Calculated properties

Ta3Al (space group Pm-3n) by r2SCAN meta-GGA → reflectance (450 nm) 57 %, reflectance (550 nm) 60 %, reflectance (633 nm) 59 %, reflectance (650 nm) 58 %
Ba2SrCaPt intermetallic (space group P4/mmm) by r2SCAN meta-GGA → reflectance (450 nm) 23 %, reflectance (550 nm) 59 %, reflectance (633 nm) 68 %, reflectance (650 nm) 67 %
AgGaSn (space group Imm2) by r2SCAN meta-GGA → reflectance (450 nm) 67 %, reflectance (550 nm) 69 %, reflectance (633 nm) 69 %, reflectance (650 nm) 69 %
Ba3Sr3Au4 (space group Amm2) by r2SCAN meta-GGA → reflectance (450 nm) 59 %, reflectance (550 nm) 66 %, reflectance (633 nm) 63 %, reflectance (650 nm) 64 %
La2Rh5Zn2Bi (space group P4/mbm) by r2SCAN meta-GGA → reflectance (450 nm) 47 %, reflectance (550 nm) 52 %, reflectance (633 nm) 51 %, reflectance (650 nm) 51 %
Ho2Ni2In intermetallic (space group P4/mbm) by r2SCAN meta-GGA → reflectance (450 nm) 53 %, reflectance (550 nm) 56 %, reflectance (633 nm) 57 %, reflectance (650 nm) 57 %
TiRhPdAl intermetallic (space group I-4m2) by r2SCAN meta-GGA → reflectance (450 nm) 50 %, reflectance (550 nm) 51 %, reflectance (633 nm) 50 %, reflectance (650 nm) 50 %
Mg3Zn intermetallic (space group Cmcm) by r2SCAN meta-GGA → reflectance (450 nm) 87 %, reflectance (550 nm) 87 %, reflectance (633 nm) 86 %, reflectance (650 nm) 85 %
Mg2Pd4AuBi (space group R-3m) by r2SCAN meta-GGA → reflectance (450 nm) 48 %, reflectance (550 nm) 51 %, reflectance (633 nm) 56 %, reflectance (650 nm) 57 %
lanthanum iridium copper arsenide (La2Ir4CuAs3) (space group P-4m2) by r2SCAN meta-GGA → reflectance (450 nm) 45 %, reflectance (550 nm) 48 %, reflectance (633 nm) 50 %, reflectance (650 nm) 50 %
CdSnSbAs (space group R3m) by r²SCAN+rVV10 → reflectance (450 nm) 41 %, reflectance (550 nm) 36 %, reflectance (633 nm) 37 %, reflectance (650 nm) 38 %
yttrium bismuth antimonide (Y5BiSb4) (space group Immm) by r²SCAN+rVV10 → reflectance (450 nm) 39 %, reflectance (550 nm) 39 %, reflectance (633 nm) 40 %, reflectance (650 nm) 40 %
SrNiSn intermetallic (space group C2/m) by r2SCAN meta-GGA → reflectance (450 nm) 37 %, reflectance (550 nm) 43 %, reflectance (633 nm) 49 %, reflectance (650 nm) 48 %
magnesium scandium zirconium nitride (MgSc2Zr3N6) (space group C2/m) by r2SCAN meta-GGA → reflectance (450 nm) 18 %, reflectance (550 nm) 5 %, reflectance (633 nm) 28 %, reflectance (650 nm) 43 %
Y2Pt intermetallic (space group Pnma) by r2SCAN meta-GGA → reflectance (450 nm) 40 %, reflectance (550 nm) 52 %, reflectance (633 nm) 53 %, reflectance (650 nm) 52 %
BaPd3Zn2 intermetallic (space group P6/mmm) by r2SCAN meta-GGA → reflectance (450 nm) 54 %, reflectance (550 nm) 51 %, reflectance (633 nm) 52 %, reflectance (650 nm) 53 %
Rh2Ta9S6 (space group P-62m) by r2SCAN meta-GGA → reflectance (450 nm) 48 %, reflectance (550 nm) 47 %, reflectance (633 nm) 53 %, reflectance (650 nm) 53 %
Sc6P2Te3S (space group C2/m) by r2SCAN meta-GGA → reflectance (450 nm) 28 %, reflectance (550 nm) 31 %, reflectance (633 nm) 37 %, reflectance (650 nm) 38 %
LaScZnGa intermetallic (space group F-43m) by r2SCAN meta-GGA → reflectance (450 nm) 54 %, reflectance (550 nm) 54 %, reflectance (633 nm) 59 %, reflectance (650 nm) 59 %
Sc5HfIr6 intermetallic (space group Immm) by r2SCAN meta-GGA → reflectance (450 nm) 32 %, reflectance (550 nm) 47 %, reflectance (633 nm) 58 %, reflectance (650 nm) 60 %
calcium zirconium niobium nitride (Ca3ZrNb2N6) (space group C2/m) by r2SCAN meta-GGA → reflectance (450 nm) 31 %, reflectance (550 nm) 24 %, reflectance (633 nm) 15 %, reflectance (650 nm) 13 %
Cu2Al intermetallic (space group Cmcm) by r2SCAN meta-GGA → reflectance (450 nm) 57 %, reflectance (550 nm) 49 %, reflectance (633 nm) 43 %, reflectance (650 nm) 46 %
neodymium rhodium germanide (NdRh2Ge2) (space group I4/mmm) by r2SCAN meta-GGA → reflectance (450 nm) 42 %, reflectance (550 nm) 44 %, reflectance (633 nm) 51 %, reflectance (650 nm) 52 %
Ca3Pd4Bi2As2 (space group P-3m1) by r2SCAN meta-GGA → reflectance (450 nm) 43 %, reflectance (550 nm) 56 %, reflectance (633 nm) 54 %, reflectance (650 nm) 53 %
V2CrNi intermetallic (space group P4/mmm) by r2SCAN meta-GGA → reflectance (450 nm) 60 %, reflectance (550 nm) 54 %, reflectance (633 nm) 54 %, reflectance (650 nm) 54 %
CaCuSn (space group P-6m2) by r2SCAN meta-GGA → reflectance (450 nm) 55 %, reflectance (550 nm) 48 %, reflectance (633 nm) 58 %, reflectance (650 nm) 62 %
C15 Cr2Ti by r2SCAN meta-GGA → reflectance (450 nm) 61 %, reflectance (550 nm) 65 %, reflectance (633 nm) 69 %, reflectance (650 nm) 69 %
YMg5Cu2 (space group Immm) by r2SCAN meta-GGA → reflectance (450 nm) 66 %, reflectance (550 nm) 67 %, reflectance (633 nm) 68 %, reflectance (650 nm) 68 %
lithium iridium boride (LiIrB) (space group Fddd) by r2SCAN meta-GGA → reflectance (450 nm) 45 %, reflectance (550 nm) 43 %, reflectance (633 nm) 45 %, reflectance (650 nm) 44 %
lanthanum yttrium arsenide (LaY2As3) (space group P-3m1) by r²SCAN+rVV10 → reflectance (450 nm) 34 %, reflectance (550 nm) 34 %, reflectance (633 nm) 36 %, reflectance (650 nm) 36 %
Ti2MnPtC (space group P4/mmm) by r2SCAN meta-GGA → reflectance (450 nm) 45 %, reflectance (550 nm) 50 %, reflectance (633 nm) 45 %, reflectance (650 nm) 45 %
YSc2Ru2 intermetallic (space group P4/mbm) by r2SCAN meta-GGA → reflectance (450 nm) 53 %, reflectance (550 nm) 54 %, reflectance (633 nm) 55 %, reflectance (650 nm) 57 %